Simulation summary

r²SCAN predicts that TiNb2Al2 (P4/mbm) has a real part of the dielectric function at 633 nm of 5.8 and an imaginary part of the dielectric constant at a wavelength of 633 nm of 17.
r²SCAN gives Ca2Pd4InSi3 (P-4m2) a mean atomic volume of 18.5 Å3/atom.
r2SCAN+rVV10 predicts that Pmmn Cu3Sn(001) on P-3m1 SrZn2P2(10-11) (remark: this method failed a lab check: work of separation) has an ideal work of separation (W_sep) of 0.716 J m⁻².
HSE predicts that InGa2AlAs4 (Amm2) (-3% uniaxial strain along [100], other dimensions held) has an average nearest-neighbor distance of 2.457 Å, a smallest first-neighbour distance of gallium of 2.431 Å and a d_max from Ga to its first coordination shell of 2.494 Å.
r2SCAN+rVV10 predicts that C4H3BrN2O (P21/c) has a magnitude of the Br quadrupole coupling constant of 604 MHz and a highest NQR transition frequency for Br of 302 MHz.
r2SCAN+rVV10 shifted to the HSE06 gap gives C10H10N4NiS4 (C2/c) a refractive index extrapolated to infinite wavelength of 2.16, an electronic part of the relative permittivity (εel) of 4.65, a refractive index n (λ = 589 nm) of 1.25, an optical anisotropy Δn in the long-wavelength limit of 1.041, a double refraction for 589 nm light of 2.250 and a direct-transition absorption onset at α = 1 × 10⁴ cm⁻¹ of 1.77 eV.
r2SCAN + spin-orbit coupling predicts that electrons in the conduction band of AsTeSe (C2/m) (remark: The undoped crystal's own electrons and holes change the coefficient by 10 μV/K or more up to 10¹⁸ per cm³ at 300 K, up to 10¹⁹ at 600 K and up to 10²⁰ at 900 K, and the second set's often at heavier doping and lower temperature too. Those values, of which some even have their sign reversed, hang on the gap, and on giving electrons and holes the same relaxation time. r2SCAN usually makes a gap too narrow. HSE06 gives these bands a gap of 0.43 eV) has a peak τ-scaled power factor σS²/τ at 300 K of 16 ×10¹⁰ W/(m K² s), a peak τ-scaled power factor σS²/τ at 600 K of 51 ×10¹⁰ W/(m K² s) and a peak τ-scaled power factor σS²/τ at 900 K of 90 ×10¹⁰ W/(m K² s).
Boltzmann equation in the hybrid HSE06 gives Ga2GeO5 (Pnnm) a coherence (tunnelling) conductivity normalised to total κL at 300 K (HSE06 + BTE) of 13.38 %, a κL,max/κL,min at 300 K (HSE06, BTE) of 1.72, a smallest principal value of the lattice thermal conductivity tensor at 300 K (HSE06) of 3.08 W m-1 K-1, an avg. phonon linewidth/frequency (300 K, BTE, HSE06) of 2.99 % and an average lattice thermal conductivity at 300 K from the Boltzmann transport equation (HSE06) of 4.30 W m-1 K-1.
SevenNet-l3i5 (machine-learned potential) predicts that HfV3CN3 (Amm2) (remark: without LO-TO splitting) has a maximum zone-center phonon frequency (no LO-TO splitting) of 737 cm^-1.
r2SCAN+rVV10 predicts that lanthanum cerate (La2Ce2O7) (Fd-3m) has a mass per unit volume of 6.42 g/cm³, an energy relative to competing phases of 28 meV atom⁻¹ and an atomisation energy per atom of 7.10 eV per atom.
r²SCAN predicts that Cs4TlAg3F12 (Im-3m) has a net magnetization of 0.00 Bohr magnetons per atom.
r²SCAN gives Mg5Pt4Zn4 (I4/m) a real part of the dielectric function at 633 nm of -14 and an imaginary part of the dielectric constant at a wavelength of 633 nm of 16.